With r²SCAN with HSE06 band edges, we obtain for the In vacancy (VIn) in AgInW₂O₈ (space group P2/c, monoclinic) (in the growth limit that most favours this defect) an E_form (EF at midgap) of 1.68 eV.
Calculations on a Ni substitutional on Zn (NiZn) in ordered Hg₀.₅Zn₀.₅Se (space group I4̄2d, tetragonal) (in the growth limit that most favours this defect) with r²SCAN+rVV10 with HSE06 band edges yield a formation energy in the +1 charge state with the Fermi level at the valence band maximum of 0.26 eV, a formation energy in the 0 charge state with the Fermi level at the valence band maximum of 0.48 eV and a formation energy in the -1 charge state with the Fermi level at the valence band maximum of 1.78 eV.
With r²SCAN+rVV10 and r²SCAN, we obtain for SeS (space group P1, triclinic) (remark: signs depend on the cell's orientation) a piezoelectric matrix element d31 (strain-charge form) of 2.1 pC/N, a piezoelectric matrix element d32 (strain-charge form) of -2.4 pC/N, a piezoelectric matrix element d33 (strain-charge form) of 0.0 pC/N, a piezoelectric matrix element d34 (strain-charge form) of -5.0 pC/N, a piezoelectric matrix element d35 (strain-charge form) of -10.4 pC/N and a piezoelectric matrix element d36 (strain-charge form) of 11.1 pC/N.
Calculations on RbGeI3 (space group Pm-3m) with r²SCAN+rVV10 shifted to the HSE06 gap yield a long-wavelength refractive index of 3.12, an electronic dielectric constant of 9.74, a real part of the complex refractive index at 589 nm of 3.31, an E_onset (direct absorption, α = 1/μm) of 0.69 eV, a calculated E_onset − Eg of 0.06 eV and an E_onset (direct absorption, α = 10/μm) of 1.53 eV.
With r²SCAN shifted to the HSE06 gap, we obtain for Na₆MgH₈ (space group Fm3̄m, cubic) an E_onset (direct absorption, α = 10/μm) of 5.50 eV, a direct-transition absorption coefficient α(589 nm) of 0.00 per μm and a maximum theoretical PV efficiency for a 0.5-micrometer-thick absorber (direct absorption only) of 0.0 %.
With r²SCAN with HSE06 band edges, we obtain for a substitutional Sb atom (SbC) in diamond (C) (remark: further charges may be stable) a charge-state transition level (+/0) referenced to the VBM of 5.06 eV and a charge-state transition level (+/0) under the CBM of 0.24 eV.
Calculations on C₁₈H₁₅NO₂ (space group P1̄, triclinic) with HSE06 yield a calculated band gap Eg of 3.89 eV.
Calculations on Ag₄CdSi₂S₇ (space group Cc, monoclinic) with r2SCAN (remark: signs depend on the cell's orientation) yield a NLO coefficient d33 of -15.7 pm/V, a NLO coefficient d11 of 15.3 pm/V, a NLO coefficient d31 of 7.85 pm/V, a NLO coefficient d12 of -7.71 pm/V, a NLO coefficient d32 of -0.33 pm/V and a NLO coefficient d13 of 0.20 pm/V.
Calculations on holes in Ag₃(SeO₄)F (space group P4̄3m, cubic) with r²SCAN+SOC (remark: The undoped crystal's own electrons and holes change the coefficient by 10 μV/K or more up to 10¹⁸ per cm³ at 600 K and up to 10²⁰ at 900 K, and the second set's often at heavier doping and lower temperature too. Those values, of which some even have their sign reversed, hang on the gap, and on giving electrons and holes the same relaxation time. r2SCAN usually makes a gap too narrow. HSE06 gives these bands a gap of 1.97 eV) yield a S at carrier concentration 1e+18 cm⁻³ and T = 900 K of -277 μV/K, a S at carrier concentration 1e+19 cm⁻³ and T = 900 K of 23 μV/K, a S at carrier concentration 1e+20 cm⁻³ and T = 900 K of 449 μV/K and a S at carrier concentration 1e+21 cm⁻³ and T = 900 K of 275 μV/K.
Calculations on the (210) facet of antiperovskite K₃AuO (a half layer of KAu termination above K₂O, from the bulk band edges) with r²SCAN+rVV10 yield a VBM depth below vacuum of 2.59 eV.
With r2SCAN, we obtain for LaRhPtP2 (space group P4/nmm) a La 5d contribution to N(EF) in states per eV per La atom of 0.30, a La 4f contribution to N(EF) in states per eV per La atom of 0.073, a Rh 4d contribution to N(EF) in states per eV per Rh atom of 0.54, a Pt 5d contribution to N(EF) in states per eV per Pt atom of 0.23 and a P 3p contribution to N(EF) in states per eV per P atom of 0.27.
With r²SCAN+rVV10 shifted to the HSE06 gap, we obtain for C22H13ClN2 (space group P-1) a long-wavelength refractive index of 2.02, an electronic dielectric constant of 4.06, a real part of the complex refractive index at 589 nm of 2.20, a birefringence in the long-wavelength limit of 0.840, a birefringence at 589 nm of 1.169 and an E_onset (direct absorption, α = 1/μm) of 2.83 eV.
With r2SCAN, we obtain for WMn₃B₄ (space group P2₁/m, monoclinic) a formation energy per atom of -0.43 eV atom⁻¹.
With r²SCAN+rVV10, we obtain for FeGa2S4 (space group P-3m1) a formation energy per atom of -0.72 eV atom⁻¹.
With MACE-MPA-0 (machine-learned potential), we obtain for In₅N₃As₂ (space group R3m, rhombohedral) a Hill shear modulus of 25.63 GPa, a Young's modulus (Voigt–Reuss–Hill average) of 69.00 GPa, a C11 of 111.2 GPa, a C12 of 50.72 GPa, a C13 of 53.18 GPa and a C33 of 141.1 GPa.
With PET-OMat-S (machine-learned potential), we obtain for Ni₃Sn₂Sb (space group Cmcm, orthorhombic) a lowest zone-center optical phonon frequency (negative if imaginary) of 77.60 cm⁻¹.